DFT results

CaMn6P4 [P-6m2] by r²SCAN → magnetic moment 0.0 Bohr magnetons per atom
Zn5BeGa2Al10O24 [C2], carriers: electrons by HSE06 with spin-orbit coupling where it matters, over all directions → conduction-band effective mass 0.41 m_e
chalcopyrite-type CuPN2, under biaxial strain of -2.4% in the (110) plane, other dimensions fixed by r²SCAN (remark: without LO-TO splitting) → highest Γ-point phonon frequency 1066 cm-1
CoNi2Bi2S2 [C2/m] by r²SCAN → computed band gap Eg 0.0 eV
KLaS2 [R-3m], electrons by HSE06+SOC → peak thermoelectric power factor per relaxation time at 300 K 12 ×10¹⁰ W/(m K² s), peak thermoelectric power factor per relaxation time at 600 K 33 ×10¹⁰ W/(m K² s), peak thermoelectric power factor per relaxation time at 900 K 56 ×10¹⁰ W/(m K² s)
Sr3Ga3SbSi2O14 [P321], electron carriers by HSE06+SOC → peak thermoelectric power factor per relaxation time at 300 K 2.7 ×10¹⁰ W/(m K² s), peak thermoelectric power factor per relaxation time at 600 K 7.4 ×10¹⁰ W/(m K² s), peak thermoelectric power factor per relaxation time at 900 K 13 ×10¹⁰ W/(m K² s)
In3GaAl2N6 [C2], (100) facet, film 14.9 angstroms in thickness by GGA-PBEsol → specific surface energy 1.8 J m⁻²
Ba2Np2O7 [Imma] by r²SCAN → conduction-band effective mass 3.50 m_e
YNbIr2Sb2 [Pmn2_1] by r²SCAN → ΔE_hull 0.0 meV per atom, cohesive energy (E_coh) 5.88 eV/atom, theoretical density 10.42 g/cm3, E_form (SOC) -0.879 eV/atom
BiPtTe [P3m1] by r2SCAN+rVV10 → R(450 nm) 65 %, R(550 nm) 62 %, R(633 nm) 56 %, R(650 nm) 56 %
La4Ti3O12(01-12)/BaCO3(100) interface by r2SCAN+rVV10 → work of separation per unit area 1.16 J m⁻², shortest nearest-neighbour distance across the interface 2.41 Å, interface dipole Δ -1.66 eV
SrSO [Imm2] by MS1 → computed Eg^dir 2.423 eV